Calculated properties

Formula & Space group & Functional & Remark & Result \\
\hline
LaHfTaO6 & P42nm & TM & - & directionally averaged hole effective mass (harmonic mean) 4.004 mₑ \\
Tl2Cd3PuF12 & R-3m & r2SCAN+U & - & E_hull 119 meV/atom; crystal density 5.41 g/cm³ \\
Dy2BiO2 & I4/mmm & EV93 & - & magnetization M 2.0 μB per atom \\
ZrPdGe & P6₃mc, #186 & PET-OMAD-S (machine-learned potential) & without LO-TO splitting & ω_max(Γ) 235 cm⁻¹ \\